Computed values

Nb3Rh on Si(001) was studied in r2SCAN with HSE06 band edges (remark: this method failed its lab check), where its Schottky barrier height for electrons equals 0.45 eV and its Schottky barrier height for holes equals 0.67 eV.

fcc Ag(100)/rhombohedral InSe(0001) was studied in r2SCAN+rVV10 with HSE06 band edges (remark: this method failed a lab check: a barrier's change between two metals on one substrate), where its Schottky barrier height for electrons equals -0.239 eV and its Schottky barrier height for holes equals 1.36 eV.

Within r2SCAN+rVV10 with HSE06 band edges, Ni(111) on CuAlO2(01−12) (delafossite structure) is found to have a Schottky barrier height for electrons of 1.86 eV.

P-6m2 WC(10-10) on P41212 TeO2(100), fit 3 was studied in r2SCAN+rVV10 with HSE06 band edges (remark: this method failed a lab check: a barrier's change between two metals on one substrate), where its Schottky barrier height for electrons equals 2.87 eV and its Schottky barrier height for holes equals 1.26 eV.

Within r2SCAN+rVV10 with HSE06 band edges, a Ru(0001)/LiGaO2(010) stack is found to have a Schottky barrier height for electrons of 1.65 eV.

Within r2SCAN+rVV10 with HSE06 band edges, hexagonal Re(0001)/trigonal SiO2(01-11) (remark: this method failed a lab check: a barrier's change between two metals on one substrate) is found to have a Schottky barrier height for electrons of 3.19 eV and a Schottky barrier height for holes of 4.68 eV.

a V(110)/ZnAl2O4(001) stack was studied in r2SCAN+rVV10 with HSE06 band edges, where its Schottky barrier height for electrons equals 1.65 eV.

Pm-3m LaSn3(110) on I-42d CuPN2(110) was studied in r2SCAN+rVV10 with HSE06 band edges (remark: this method failed a lab check: a barrier's change between two metals on one substrate), where its Schottky barrier height for electrons equals 2.12 eV and its Schottky barrier height for holes equals 1.16 eV.

Within r2SCAN+rVV10 with HSE06 band edges, hexagonal Cr2AlC(0001)/trigonal La2O3(0001) (remark: this method failed a lab check: a barrier's change between two metals on one substrate) is found to have a Schottky barrier height for electrons of 1.32 eV and a Schottky barrier height for holes of 3.96 eV.

C49-TiSi2 on BAs(001) was studied in r2SCAN with HSE06 band edges (remark: this method failed a lab check: a barrier's change between two contacts on one III–V crystal; this method failed a lab check: a barrier's change between two nitrides or other such compounds on Si or Ge), where its Schottky barrier height for electrons equals 0.670 eV and its Schottky barrier height for holes equals 1.09 eV.

Within r2SCAN with HSE06 band edges, the PdIn/Cd2SeTe(001) metal-semiconductor junction (remark: this method failed a lab check: a barrier's change between two contacts on one III–V crystal; this method failed a lab check: a barrier's change between two nitrides or other such compounds on Si or Ge) is found to have a Schottky barrier height for electrons of 0.0138 eV and a Schottky barrier height for holes of 1.08 eV.

the C49-TiSi2/InGaAs2(001) metal-semiconductor junction was studied in r2SCAN with HSE06 band edges (remark: this method failed a lab check: a barrier's change between two contacts on one III–V crystal; this method failed a lab check: a barrier's change between two nitrides or other such compounds on Si or Ge), where its Schottky barrier height for electrons equals -0.113 eV and its Schottky barrier height for holes equals 0.632 eV.

tetragonal NbP(001)/trigonal Te(10-10) was studied in r2SCAN+rVV10 with HSE06 band edges (remark: this method failed a lab check: a barrier's change between two metals on one substrate), where its Schottky barrier height for electrons equals 0.27 eV.

Within r2SCAN with HSE06 band edges, Be on InP(110) (remark: this method failed a lab check: a barrier's change between two contacts on one III–V crystal; this method failed a lab check: a barrier's change between two nitrides or other such compounds on Si or Ge) is found to have a Schottky barrier height for electrons of -0.08 eV and a Schottky barrier height for holes of 1.42 eV.

orthorhombic NiGe(001)/hexagonal BN(0001) was studied in r2SCAN+rVV10 with HSE06 band edges (remark: this method failed a lab check: a barrier's change between two metals on one substrate), where its Schottky barrier height for electrons equals 2.83 eV and its Schottky barrier height for holes equals 2.69 eV.

the ErS/InAs(110) metal-semiconductor junction was studied in r2SCAN with HSE06 band edges (remark: this method failed its lab check; 4f levels left out), where its Schottky barrier height for electrons equals -0.57 eV and its Schottky barrier height for holes equals 0.82 eV.